DFT results

FeCo4 (space group C2/m, monoclinic)
functional: EAM (force field)
volume of the conventional unit cell: 112.1 Å³
number of atoms in the cell: 10

Au2InAl2 (space group P-3m1, trigonal)
functional: DFT-r2SCAN
volume of the unit cell (Z = 1): 98.45 Å³

Y4Cu3In (space group Pmm2)
functional: DFT-r2SCAN
unit cell volume: 185.5 Å³
number of atoms in the cell: 8

RbAlH2 (space group Cmcm, orthorhombic)
functional: DFT-HSE06
unit cell volume (16 atoms): 344.8 Å³

ZnCNi3 (space group Pm-3m, cubic)
functional: DFT-PBE
volume of the conventional unit cell: 53.72 Å³
number of atoms in the cell: 5

Cu3AsCl3 (space group Pm)
functional: DFT-PBEsol
volume of the unit cell: 144.5 Å³
number of atoms in the cell: 7

CaO2 (space group I4/mmm, tetragonal)
functional: DFT-r2SCAN
unit cell volume: 71.94 Å³
number of formula units Z: 2
volume per atom: 11.99 Å³

Ti3Ru2PtFe3Al3 (space group Imm2, orthorhombic)
functional: PET-OMat-S (machine-learned potential)
volume of the conventional unit cell: 320.5 Å³
number of formula units Z: 2
volume per atom: 13.35 Å³

TiGe2 (space group P6_222, hexagonal)
functional: PET-MAD-S 1.6 (machine-learned potential)
unit-cell volume (Z = 3): 142.3 Å³

Rb4KNaAs2 (space group P-6m2, hexagonal)
functional: DFT-r2SCAN
unit cell volume: 307.3 Å³
number of formula units Z: 1
volume per atom: 38.41 Å³

BaBeO2 (space group P3_121, trigonal)
functional: DFT-r2SCAN
cell volume V: 167.2 Å³
number of formula units Z: 3

BaMgS2 (space group R-3m, rhombohedral)
functional: DFT-PBE
conventional cell volume (hexagonal axes, Z = 3): 300.2 Å³

Ca2NiCoN2 (space group P4_2/mnm, tetragonal)
functional: DFT-r2SCAN
unit cell volume (Z = 2): 176.4 Å³
volume per atom: 14.70 Å³

C4H8N2O2Se (space group P-1, triclinic)
functional: r2SCAN+D3(BJ)-ATM
conventional cell volume: 330.2 Å³
number of atoms in the cell: 34

Nb3Tc (space group Fm-3m, cubic)
functional: DFT-r2SCAN
unit-cell volume (16 atoms): 269.4 Å³

MoNi5 (space group Cmmm, orthorhombic)
functional: DFT-PBEsol
unit-cell volume: 133.3 Å³
number of atoms in the cell: 12
volume per atom: 11.10 Å³

Sr2ReRhO6 (space group R-3, rhombohedral)
functional: CHGNet 0.3.0 (machine-learned potential)
volume of the unit cell (hexagonal axes, 30 atoms): 379.1 Å³

CdGaAlS4 (space group I-4, tetragonal)
functional: r2SCAN+rVV10
volume of the unit cell: 312.5 Å³
number of atoms in the cell: 14
volume per atom: 22.32 Å³

LaMn4Sn2 (space group I4/mcm, tetragonal)
functional: DFT-PBE
unit cell volume: 512.1 Å³
number of atoms in the cell: 28
volume per atom: 18.29 Å³

BaCa2MnPHF4 (space group R3m)
functional: DFT-r2SCAN
volume of the conventional unit cell (hexagonal axes): 498.6 Å³
number of atoms in the cell: 30

Ni2B (space group I4/mcm, tetragonal)
functional: PET-OMat-S (machine-learned potential)
cell volume: 104.8 Å³
number of formula units Z: 4

K2SnBi (space group P4/mmm, tetragonal)
functional: r2SCAN+rVV10
unit cell volume: 129.2 Å³
number of formula units Z: 1
volume per atom: 32.29 Å³

TaMoAs2I2 (space group Cm)
functional: PBE+D3(BJ)
volume of the unit cell: 268.5 Å³
number of atoms in the cell: 12
volume per atom: 22.37 Å³

cubic CaRuO3 (space group Pm-3m)
functional: CHGNet 0.3.0 (machine-learned potential)
unit-cell volume: 60.82 Å³
number of atoms in the cell: 5